Computed values

When trigonal Hg3GeO2F6 (#164) is calculated with r2SCAN+rVV10, the energy above hull is 0.0 meV/atom, the cohesive energy is 3.21 eV/atom, the density is 7.10 g/cm³ and the formation energy with spin-orbit coupling is -1.758 eV/atom. When trigonal MgZn2S3 (#156) (P = 2 GPa) is calculated with r2SCAN, the volume is 20 Å³/atom. We ran r2SCAN+U on tetragonal GaCrWO6 (#102) (temp. 600 K) and found that its lattice thermal conductivity is 5.4 W/(m K), its isotopically pure lattice thermal conductivity is 5.4 W/(m K), its lattice thermal conductivity in 100 nm grains is 4.0 W/(m K), its lattice thermal diffusivity is 1.5 mm²/s, its isochoric heat capacity is 3.64 MJ/(m³ K) and its heat capacity weighted anharmonic linewidth percent of frequency is 3.9. When tetragonal PtS (#84) (temp. 300 K) is calculated with r2SCAN, the frequency below which heat is carried (50%) is 62 cm-1 and the frequency below which heat is carried (90%) is 128 cm-1.